- glassy Ta17.8Al8.1La4.2Si2.3O67.6: r2SCAN+rVV10 (remark: a learned potential made the glass; this method failed its lab check; its conductivities tend to be low) harmonic Allen-Feldman heat conductivity at room temperature 0.700 W m-1 K-1, thermal diffusivity coefficient at room temperature 0.315 mm²/s
- Ba4Zn3Ga5 (space group No. 187): Meep, on r2SCAN dense-line contrast of the mask 93.7 %, mask's best-focus shift between two pitches 14.9 nm
- BaYSe2 (space group No. 166): r2SCAN+rVV10 plasma frequency ωp 4.21 eV, Fermi-surface rms average of vF 7.06 ×10⁵ m/s, resistivity–mean free path product (ρλ) 20.3 ×10⁻¹⁶ Ω m², min. plasma freq. 4.11 eV, max. plasma freq. 4.26 eV, resistivity–mean free path product along the best axis 19.8 ×10⁻¹⁶ Ω m²
- Pd5Zn3 (space group Cmmm): DFT (r2SCAN) (remark: metallic, and in good metals electrons carry most of the heat) bulk/shear modulus ratio 3.34, longitudinal elastic wave velocity (vl) 4.64 km s⁻¹, transverse sound velocity 2.15 km s⁻¹, average elastic wave velocity vm 2.42 km s⁻¹, θ_Debye 297 K, minimum lattice thermal conductivity 0.85 W m-1 K-1
- Zr2Ir2SbAs (space group No. 6): DFT (r2SCAN) energy offset between the first and second valence bands 0.00 eV
- Nd4MgIr (space group F-43m): DFT (r2SCAN) plasma frequency ωp 1.72 eV, Fermi-surface rms average of vF 2.05 ×10⁵ m/s, resistivity–mean free path product (ρλ) 37.1 ×10⁻¹⁶ Ω m²
- RbFeF4 (space group P4/mmm): r2SCAN+U m* of holes parallel to the (001) plane 3.7 m₀, effective mass of holes in the c direction 5.3 m₀
- Sc4La3GaO12 (space group No. 2): DFT-PBEsol ΔHf -3.16 eV per atom